Calculated properties

cubic PdPt2Se4 (Fd-3m, No. 227) | r²SCAN (remark: metallic, and in good metals electrons carry most of the heat) | bulk over shear modulus 3.57 | longitudinal sound speed 3.96 km/s | transverse sound speed 1.79 km/s | mean sound speed 2.02 km/s | Debye temperature 218 K | minimum lattice thermal conductivity 0.55 W/(m K)
hexagonal YbPdPb (P-62m, No. 189) | r²SCAN | nearest neighbours (Pd–Pb) 2.86 Å | nearest neighbours (Yb–Pd) 3.07 Å
Pnma SrY2O4 (001) deposited on Fd-3m C (110) | r2SCAN+rVV10 | shortest distance across 1.41 Å
monoclinic Cu2ZrTe3 (P21/m, No. 11) | r2SCAN+rVV10 | field gradient Vzz (Zr) -1.46 ×10²¹ V/m² | field gradient's asymmetry (Zr) 0.82 | quadrupole coupling size (Zr) 6.22 MHz | highest NQR line (Zr) 1.69 MHz
tetragonal ZrIn (I41/amd, No. 141) | r²SCAN | colour CIELAB (L*) 75 | colour CIELAB (a*) 4 | colour CIELAB (b*) 0.00 | colour CIELAB (C*) 4
KTlGa2Te3 (P2/m) | r2SCAN+rVV10 | calculated least direct gap 1.21 eV
hexagonal Rb6O (P63/m, No. 176) | r²SCAN | energy above hull 0.0 meV/atom | cohesive energy 1.53 eV/atom | density 1.82 g/cm³
triclinic Pt2Ag13 (P-1, No. 2) | r²SCAN | mean Bader charge (Pt) -0.46 e | mean Bader charge (Ag) 0.07 e
monoclinic rhenium dioxide trifluoride (P21/c, No. 14) | r2SCAN+rVV10 | isochoric specific heat at 298 K 0.408 J/(g K)
monoclinic SrMnCl5 (C2/c, No. 15) | r2SCAN+U+rVV10 | energy above hull 50 meV/atom | density 2.86 g/cm³
monoclinic Ca8Bi3Sb3 (C2, No. 5) | r2SCAN+rVV10 (remark: without LO-TO splitting) | top optical phonon 194 cm⁻¹
tetragonal AuAl (P4/nmm, No. 129) | r²SCAN | density of states within about 0.4 eV of the Fermi level 0.264 states/eV per atom